First-principles data

| Crystal | Space group | Method | Result |
|---|---|---|---|
| AgAu<sub>2</sub>TaTe<sub>4</sub> (silver gold tantalum telluride) | P4/n | r²SCAN+rVV10 | magnetization M 0.00 μB per atom |
| Mg<sub>8</sub>Zn<sub>2</sub>In intermetallic | C2/m | r2SCAN meta-GGA | E<sub>form</sub> -0.02 eV/atom |